* tetragonal FeSn₂ (space group I4/mcm): r2SCAN meta-GGA volume of the unit cell 230.6 Å³, number of atoms in the cell 12
* hexagonal NaLa₂(CO₃)₃F (space group P-6m2): r2SCAN meta-GGA volume of the unit cell (Z = 1) 194.9 Å³